Computed values

At the HSE06 with spin–orbit coupling level, Zn0.5Cd0.5S/Ge on In0.625Ga0.375P(110) shows a valence band offset (Zn₀.₅Cd₀.₅S relative to Ge) of -2.026 eV, a calculated bandgap of Zn₀.₅Cd₀.₅S of 2.422 eV and a calculated bandgap of Ge of 0.499 eV.
According to a dielectric-dependent hybrid with spin–orbit coupling, the interface of LaAl₀.₇₅Y₀.₂₅O₃ with KNbO₃ on a (001) LaAl₀.₇₅Y₀.₂₅O₃ substrate has a valence band offset (LaAl₀.₇₅Y₀.₂₅O₃ relative to KNbO₃) of 0.003 eV, a calculated bandgap of LaAl₀.₇₅Y₀.₂₅O₃ of 6.394 eV and a calculated bandgap of KNbO₃ of 2.984 eV.
According to HSE06 with spin–orbit coupling, the interface of In₀.₂₅Ga₀.₇₅As with Ge on a (110) Ge substrate has a valence band offset (In₀.₂₅Ga₀.₇₅As relative to Ge) of -0.430 eV, a calculated bandgap of In₀.₂₅Ga₀.₇₅As of 0.977 eV and a calculated bandgap of Ge of 0.716 eV.
At the a dielectric-dependent hybrid with spin–orbit coupling level, the interface of KTaO₃ with CaZr₀.₂₅Hf₀.₇₅O₃ on a (001) CaZr₀.₂₅Hf₀.₇₅O₃ substrate shows a valence band offset (KTaO₃ relative to CaZr₀.₂₅Hf₀.₇₅O₃) of 0.267 eV, a calculated bandgap of KTaO₃ of 3.769 eV and a calculated bandgap of CaZr₀.₂₅Hf₀.₇₅O₃ of 6.508 eV.
At the a dielectric-dependent hybrid with spin–orbit coupling level, the interface of CaSnO₃ with LaScO₃ on a (001) LaScO₃ substrate shows a valence band offset (CaSnO₃ relative to LaScO₃) of -0.688 eV, a calculated bandgap of CaSnO₃ of 4.529 eV and a calculated bandgap of LaScO₃ of 6.168 eV.
At the a dielectric-dependent hybrid with spin–orbit coupling level, the interface of K₀.₅Na₀.₅Ta₀.₂₅Nb₀.₇₅O₃ with KNbO₃ on a (001) K₀.₅Na₀.₅Ta₀.₂₅Nb₀.₇₅O₃ substrate shows a valence band offset (K₀.₅Na₀.₅Ta₀.₂₅Nb₀.₇₅O₃ relative to KNbO₃) of -0.034 eV, a calculated bandgap of K₀.₅Na₀.₅Ta₀.₂₅Nb₀.₇₅O₃ of 3.202 eV and a calculated bandgap of KNbO₃ of 2.955 eV.
According to a dielectric-dependent hybrid with spin–orbit coupling, the interface of β-Ga₂O₃ with β-AlIn₀.₂₅Ga₀.₇₅O₃ on a (001) β-Ga₂O₃ substrate (remark: this method failed a lab check: barrier for holes) has a valence band offset (β-Ga₂O₃ relative to β-AlIn₀.₂₅Ga₀.₇₅O₃) of 0.138 eV.
According to HSE06 with spin–orbit coupling, the interface of GaAs₀.₈₇₅P₀.₁₂₅ with Ge on a (110) Ge substrate has a valence band offset (GaAs₀.₈₇₅P₀.₁₂₅ relative to Ge) of -0.617 eV, a calculated bandgap of GaAs₀.₈₇₅P₀.₁₂₅ of 1.388 eV and a calculated bandgap of Ge of 0.716 eV.
According to a dielectric-dependent hybrid with spin–orbit coupling, the interface of β-Ga₂O₃ with β-Al₀.₂₅Ga₁.₇₅O₃ on a (010) β-Al₀.₂₅Ga₁.₇₅O₃ substrate (remark: this method failed a lab check: barrier for holes) has a valence band offset (β-Ga₂O₃ relative to β-Al₀.₂₅Ga₁.₇₅O₃) of -0.0305 eV.
According to HSE06 with spin–orbit coupling, the interface of InP with Cd₀.₆₂₅Mg₀.₃₇₅S on a (110) InP substrate has a valence band offset (InP relative to Cd₀.₆₂₅Mg₀.₃₇₅S) of 1.218 eV, a calculated bandgap of InP of 1.384 eV and a calculated bandgap of Cd₀.₆₂₅Mg₀.₃₇₅S of 2.687 eV.
According to HSE06 with spin–orbit coupling, the interface of In₀.₁₈₇₅Al₀.₀₆₂₅Ga₀.₇₅N with GaN on a (0001) GaN substrate (remark: this method failed a lab check: barrier for holes) has a valence band offset (In₀.₁₈₇₅Al₀.₀₆₂₅Ga₀.₇₅N relative to GaN) of 0.152 eV.
At the HSE06 with spin–orbit coupling level, the interface of AlN with Al₀.₁₂₅Ga₀.₈₇₅N on a (0001) Al₀.₁₂₅Ga₀.₈₇₅N substrate (remark: this method failed a lab check: barrier for holes) shows a valence band offset (AlN relative to Al₀.₁₂₅Ga₀.₈₇₅N) of -0.445 eV.
At the HSE06 with spin–orbit coupling level, the interface of Al₀.₁₈₇₅Ga₀.₈₁₂₅N with Al₀.₃₁₂₅Ga₀.₆₈₇₅N on a (101̄0) Al₀.₁₈₇₅Ga₀.₈₁₂₅N substrate (remark: this method failed a lab check: barrier for holes) shows a valence band offset (Al₀.₁₈₇₅Ga₀.₈₁₂₅N relative to Al₀.₃₁₂₅Ga₀.₆₈₇₅N) of 0.0783 eV.
According to a dielectric-dependent hybrid with spin–orbit coupling, the interface of β-Al₁.₂₅Ga₀.₇₅O₃ with β-Al₀.₅Ga₁.₅O₃ on a (2̄01) β-Al₁.₅Ga₀.₅O₃ substrate (remark: this method failed a lab check: barrier for holes) has a valence band offset (β-Al₁.₂₅Ga₀.₇₅O₃ relative to β-Al₀.₅Ga₁.₅O₃) of -0.242 eV.
At the a dielectric-dependent hybrid with spin–orbit coupling level, the interface of β-Al₁.₂₅Ga₀.₇₅O₃ with β-Al₁.₅Ga₀.₅O₃ on a (2̄01) β-Al₁.₂₅Ga₀.₇₅O₃ substrate (remark: this method failed a lab check: barrier for holes) shows a valence band offset (β-Al₁.₂₅Ga₀.₇₅O₃ relative to β-Al₁.₅Ga₀.₅O₃) of 0.097 eV.
According to a dielectric-dependent hybrid with spin–orbit coupling, the interface of LaAl₀.₅Sc₀.₅O₃ with KNb₀.₇₅Sb₀.₂₅O₃ on a (001) LaAl₀.₅Sc₀.₅O₃ substrate has a valence band offset (LaAl₀.₅Sc₀.₅O₃ relative to KNb₀.₇₅Sb₀.₂₅O₃) of 0.279 eV, a calculated bandgap of LaAl₀.₅Sc₀.₅O₃ of 6.399 eV and a calculated bandgap of KNb₀.₇₅Sb₀.₂₅O₃ of 3.327 eV.
According to a dielectric-dependent hybrid with spin–orbit coupling, the interface of β-Al₀.₂₅Ga₁.₇₅O₃ with β-Al₀.₇₅In₀.₅Ga₀.₇₅O₃ on a (001) β-Al₀.₇₅In₀.₅Ga₀.₇₅O₃ substrate (remark: this method failed a lab check: barrier for holes) has a valence band offset (β-Al₀.₂₅Ga₁.₇₅O₃ relative to β-Al₀.₇₅In₀.₅Ga₀.₇₅O₃) of 0.008 eV.
At the HSE06 with spin–orbit coupling level, the interface of AlAs with In₀.₅Al₀.₅P on a (001) AlP₀.₆₂₅Sb₀.₃₇₅ substrate shows a valence band offset (AlAs relative to In₀.₅Al₀.₅P) of 0.212 eV, a calculated bandgap of AlAs of 1.901 eV and a calculated bandgap of In₀.₅Al₀.₅P of 2.098 eV.
At the a dielectric-dependent hybrid with spin–orbit coupling level, β-Al1.5Ga0.5O3/β-Al1.25In0.25Ga0.5O3 on β-Al1.25In0.25Ga0.5O3(001) (remark: this method failed a lab check: barrier for holes) shows a valence band offset (β-Al₁.₅Ga₀.₅O₃ relative to β-Al₁.₂₅In₀.₂₅Ga₀.₅O₃) of -0.133 eV.
According to HSE06 with spin–orbit coupling, AlAs0.1875P0.3125Sb0.5/InP0.6875Sb0.3125 on InP(001) has a valence band offset (AlAs₀.₁₈₇₅P₀.₃₁₂₅Sb₀.₅ relative to InP₀.₆₈₇₅Sb₀.₃₁₂₅) of -0.431 eV.
According to a dielectric-dependent hybrid with spin–orbit coupling, the interface of SrZrO₃ with KTaO₃ on a (001) KNbO₃ substrate has a valence band offset (SrZrO₃ relative to KTaO₃) of -0.243 eV, a calculated bandgap of SrZrO₃ of 5.905 eV and a calculated bandgap of KTaO₃ of 3.755 eV.
According to HSE06 with spin–orbit coupling, the interface of GaSb with MgS₀.₄₃₇₅Te₀.₅₆₂₅ on a (110) GaSb substrate has a valence band offset (GaSb relative to MgS₀.₄₃₇₅Te₀.₅₆₂₅) of 1.765 eV, a calculated bandgap of GaSb of 0.593 eV and a calculated bandgap of MgS₀.₄₃₇₅Te₀.₅₆₂₅ of 2.817 eV.
According to HSE06 with spin–orbit coupling, the interface of Ge with GaAs on a (110) MgS substrate has a valence band offset (Ge relative to GaAs) of 0.583 eV, a calculated bandgap of Ge of 0.713 eV and a calculated bandgap of GaAs of 1.31 eV. In the lab, the interface of Ge with GaAs shows a valence band offset of 0.48 eV (in size, (100) face, GaAs c(4x4) starting surface).
At the HSE06 with spin–orbit coupling level, the interface of CdSe with InAs on a (110) InAs substrate shows a valence band offset (CdSe relative to InAs) of -0.801 eV, a calculated bandgap of CdSe of 1.382 eV and a calculated bandgap of InAs of 0.300 eV.